Calculations on ZrB12(100) on NbAs(001) with r²SCAN+rVV10 yield a minimum interfacial distance of 2.11 Å. Calculations on 1T'-MoTe2(001) on AlN(0001)A with r²SCAN+rVV10 yield a minimum interfacial distance of 2.04 Å and a potential step due to the interface dipole of 0.110 eV.